First-principles data

When NaPF6·H2O (Pnna, orthorhombic) is calculated with DFT-r2SCAN, the gap slope with pressure is 32.2 meV/GPa, the calculated gap slope with log volume is -0.39 eV, the calculated least direct gap slope with log volume is -0.39 eV and the hydrostatic bulk modulus is 12.0 GPa.

We ran DFT-HSE06 on Zr2AgSi (P4/mmm, tetragonal) and found that its elastic constant C44 is 56.12 GPa.

When Zn4Al4Sb3AsTe4 (Pm) is calculated with r2SCAN+rVV10, the bulk modulus is 56 GPa.

We ran r2SCAN+rVV10 on InSiTe3 (C2/m) and found that its highest phonon frequency is 486 cm-1, its mean phonon frequency is 145 cm-1, its Debye temperature of the mean phonon frequency is 278 K, its widest phonon gap is 115 cm-1, its zero point energy is 26.9 meV/atom and its isochoric specific heat at 298 K is 0.223 J/(g K).

When Sc2TeSe3 (P1, triclinic) is calculated with PET-OMat-S (machine-learned potential), the formation energy is -1.3 eV per atom.

We ran DFT-r2SCAN on Sr2ZrF8 (I-42m, tetragonal) (remark: has imaginary modes; without LO-TO splitting) and found that its highest zone-center phonon frequency is 582 cm⁻¹.

We ran DFT-r2SCAN on the (11-20) surface of Cu3TaSeS3 (R3m) and found that its surface energy is 0.6 J/m².

We ran DFT-r2SCAN on MnFeGe2 (P6/mmm) and found that its volume is 15 Å³ per atom.

We ran DFT-r2SCAN on Sr6BiAl(BO3)6 (R-3, rhombohedral) (at 600 kelvin) and found that its lattice thermal conductivity within one 100 nm grain (a) is 0.99 W/(m K), its lattice thermal conductivity within one 100 nm grain (b) is 0.99 W/(m K) and its lattice thermal conductivity within one 100 nm grain (c) is 1.2 W/(m K).

We ran DFT-HSE06 on YPtF7 (P21/c) and found that its calculated band gap is 4.7 eV.

When orthorhombic GdAlO3 (at 300 kelvin) is calculated with DFT-r2SCAN, the lattice thermal conductivity (a) is 8.7 W/(m K), the lattice thermal conductivity (b) is 9.9 W/(m K) and the lattice thermal conductivity (c) is 11 W/(m K).

We ran DFT-r2SCAN on MgPtSbO6 (P-31c, trigonal) and found that its quadrupole coupling size (Sb) is 98.8 MHz, its highest NQR line (Sb) is 29.6 MHz, its field gradient Vzz (O) is -10.4 ×10²¹ V/m², its field gradient's asymmetry (O) is 0.68, its quadrupole coupling size (O) is 6.42 MHz and its highest NQR line (O) is 1.79 MHz.